1. AlCoPtTi [R3m]: OFR2 calculated HOMO-LUMO energy gap ΔEHL 0.107 eV
2. MoSi2-type CuHf₂: PBEsol + spin-orbit coupling ωp (E ∥ a) 3.7 eV, c-axis plasma frequency 2.8 eV
3. CdIn2Se4 [I-42m]: HSE06 + spin-orbit coupling thermoelectric power of the undoped crystal at 900 K with density-of-states scattering -872 μV/K
4. cubic NaCl(100)/orthorhombic Bi₂TeO₆(010) stack: r2SCAN+rVV10 ideal work of separation 0.687 J/m², shortest interatomic distance across the interface 2.30 Å, interface dipole barrier -1.40 eV
5. AlGaNi₄Zr₂ [P3̄m1]: r2SCAN meta-GGA Zr-4d N(EF) per eV per Zr atom 0.86, Ni-3d N(EF) per eV per Ni atom 0.40, Ga-4s N(EF) per eV per Ga atom 0.023, Ga-4p N(EF) per eV per Ga atom 0.65, Al-3p N(EF) per eV per Al atom 0.72
6. CdCoO₂ [P4/mmm]: vdW-DF2 c12 103.2 GPa, c13 94.95 GPa, c33 128.2 GPa, c44 44.42 GPa, highest spin magnetic moment among all atomic sites 2.547 μB, Poisson's ratio (Hill) 0.369
7. SrIrIn4 [Pmma], holes: r2SCAN + spin-orbit coupling (remark: The undoped crystal's own electrons and holes change the coefficient by 10 μV/K or more up to 10²¹ per cm³ at 300 K, up to 10²¹ at 600 K and up to 10²¹ at 900 K, and the second set's often at heavier doping and lower temperature too. Those values hang on the overlap, and on giving electrons and holes the same relaxation time. HSE06 gives these bands no gap) S at carrier concentration 1e+18 cm⁻³ and T = 600 K 3 μV/K, S at carrier concentration 1e+19 cm⁻³ and T = 600 K 3 μV/K, S at carrier concentration 1e+20 cm⁻³ and T = 600 K 3 μV/K, S at carrier concentration 1e+21 cm⁻³ and T = 600 K 2 μV/K
8. TiFe [Pm-3m]: r2SCAN + spin-orbit coupling (remark: The undoped crystal's own electrons and holes change the coefficient by 10 μV/K or more up to 10²¹ per cm³ at 300 K, up to 10²¹ at 600 K and up to 10²¹ at 900 K, and the second set's often at heavier doping and lower temperature too. Those values hang on the overlap, and on giving electrons and holes the same relaxation time. HSE06 gives these bands no gap) intrinsic Seebeck coefficient at 300 K 4 μV/K, intrinsic Seebeck coefficient at 600 K 8 μV/K, intrinsic Seebeck coefficient at 900 K 12 μV/K
9. Mn₄PdPt₃ [I4/mmm]: BEEF-vdW calculated energy gap 0.00 eV
10. YTaSn [P4/nmm]: r2SCAN meta-GGA electric field gradient Vzz at Y -3.53 ×10²¹ V/m², asymmetry parameter of the electric field gradient at Y 0.00, electric field gradient Vzz at Ta 9.22 ×10²¹ V/m², asymmetry parameter of the electric field gradient at Ta 0.00, magnitude of the Ta quadrupole coupling constant 706 MHz, highest zero-field quadrupole resonance frequency of the Ta nuclei 151 MHz
11. ClF₄Rb [I4/mcm]: r2SCAN shifted to the HSE06 gap direct absorption onset at α = 1 μm⁻¹ 5.97 eV, calculated absorption edge offset above Eg 0.44 eV, direct absorption onset at α = 10 μm⁻¹ 6.55 eV, α_dir(589 nm) 0.00 per μm, limiting efficiency of a 0.5-micrometre-thick solar cell based on the direct absorption spectrum 0.0 %
12. RbAgCoBr5 [C2/c]: r2SCAN+U+rVV10 energy separation to the next valence band of the same spin 0.00 eV
13. Cd₃O₄Zn [I4/mmm]: WC density of states within about 0.2 eV of the Fermi energy 0.112 states/eV per atom
14. CoSiY [P4/nmm]: DFT (PBEsol) density of states within about 0.2 eV of the Fermi energy 0.975 states/eV per atom, Hill shear modulus 56.48 GPa, VRH-averaged elastic modulus E 143.1 GPa, c11 196.2 GPa, c12 59.13 GPa, c13 81.37 GPa
15. bismuth fluoride [Cmcm]: rev-vdW-DF2 optical absorption threshold at 10 per micron 5.282 eV, reflectance R at λ = 589 nm 11.13 %, real refractive index (589 nm) 2.002, absorption index k at 589 nm 0.000, real refractive index (193 nm) 2.553, absorption index k at 193 nm 1.204 [measured: BiF3 (cubic, Fm-3m): refractive index 1.74 (at 589 nm)]
16. C₂Hf₄PS [P6̄m2]: r2SCAN meta-GGA average interband ε₂ between 800 and 2500 nm 18
17. Ga₆HfNb [P4/mmm]: r2SCAN meta-GGA incompressibility 125 GPa
18. C₁₂H₈INO₂ [Fdd2]: r2SCAN+rVV10 energy above the ground-state hull 388 meV atom⁻¹, crystal binding energy relative to isolated atoms 5.13 eV atom⁻¹, density 2.08 g cm⁻³, formation energy E_f calculated with spin–orbit coupling (SOC) -0.003 eV atom⁻¹
19. Rb₃Se₃TeV [R3m]: r2SCAN + spin-orbit coupling valence-band split-off energy 0.26 eV, valence-band spin splitting 0.00 meV, conduction-band spin splitting 0.00 meV
20. C [Fd-3m], Al on C's site next to P on C's site: HSE06 hybrid DFT complex binding energy (Al_C• + P_C• -> (Al_C-P_C)••, positive if bound) -0.77 eV, complex binding energy (Al_C× + P_C• -> (Al_C-P_C)•, positive if bound) -0.83 eV, complex binding energy (Al_C′ + P_C• -> (Al_C-P_C)×, positive if bound) -0.60 eV, complex binding energy (Al_C′ + P_C× + e⁻ -> (Al_C-P_C)′′, positive if bound) -1.05 eV
21. o-hafnium dioxide [Pca2₁], lanthanum-yttrium pair (La_Hf–Y_Hf): HSE06 hybrid DFT (remark: shallow levels aren't counted) min. stable charge state -2 e
22. AgS₄ScTi [Imma]: r2SCAN meta-GGA volume 20.6 Å³ per atom
23. Ba2LaRuO6 [P-1], at 4 GPa: HSE06 hybrid DFT (remark: not the ground state) wavenumber of the lowest-lying optical phonon at the Brillouin zone centre (negative if imaginary) 51.61 cm^-1
24. AgGaS₄Zn₂ [Pmn2₁], temperature: 300: r2SCAN meta-GGA phonon thermal conductivity κph in the direction where it is highest, from the Boltzmann equation with r2SCAN at 300 K 4.60 W/(m K), mean κ_lat at 300 K with no phonon–isotope scattering (r2SCAN phonon BTE) 4.51 W/(m K), relative weight of four-phonon processes in the scattering of heat-conducting phonons at 300 K (r2SCAN Boltzmann transport) 20.0 %, thermal-conductivity-weighted median phonon mean free path at 300 K from r2SCAN BTE calculations 136.8 nm, κph,a (300 K, r2SCAN BTE) 4.60 W/(m K), BTE-calculated b-direction phonon thermal conductivity κph at 300 K in r2SCAN 4.29 W/(m K)